* C6H10GdN3O11P2 in C2/c: r²SCAN+rVV10 mean Bader basin volume (Gd) 13.9 Å³, mean Bader basin volume (C) 7.7 Å³, mean Bader basin volume (P) 3.5 Å³, mean Bader basin volume (O) 16.4 Å³, mean Bader basin volume (N) 9.1 Å³, mean Bader basin volume (H) 5.0 Å³
* Ag2Al2GeS6 in C2/m: r²SCAN mean Bader basin volume (Ag) 24.6 Å³, mean Bader basin volume (Al) 4.6 Å³, mean Bader basin volume (Ge) 10.4 Å³, mean Bader basin volume (S) 25.7 Å³
* La4Co3Ga16 in P4/mmm: r²SCAN mean Bader basin volume (La) 20.9 Å³, mean Bader basin volume (Co) 15.0 Å³, mean Bader basin volume (Ga) 19.0 Å³
* ordered ScSe0.25S0.75 in P63/mmc: r²SCAN mean Bader basin volume (Sc) 10.9 Å³, mean Bader basin volume (Se) 28.5 Å³, mean Bader basin volume (S) 24.8 Å³
* La2NiInO6 in P21/c: r²SCAN+U mean Bader basin volume (La) 17.8 Å³, mean Bader basin volume (Ni) 7.7 Å³, mean Bader basin volume (In) 10.9 Å³, mean Bader basin volume (O) 12.4 Å³
* Tl2Sc2TeS6 in C2/m: r²SCAN+rVV10 mean Bader basin volume (Tl) 30.2 Å³, mean Bader basin volume (Sc) 10.2 Å³, mean Bader basin volume (Te) 18.9 Å³, mean Bader basin volume (S) 28.6 Å³
* BaSr2SbN in P4/mmm: r²SCAN+rVV10 mean Bader basin volume (Ba) 27.4 Å³, mean Bader basin volume (Sr) 20.9 Å³, mean Bader basin volume (Sb) 57.3 Å³, mean Bader basin volume (N) 20.5 Å³
* Rb2CaNpO6 in Fm-3m: r²SCAN mean Bader basin volume (Rb) 23.0 Å³, mean Bader basin volume (Ca) 11.9 Å³, mean Bader basin volume (Np) 12.8 Å³, mean Bader basin volume (O) 15.3 Å³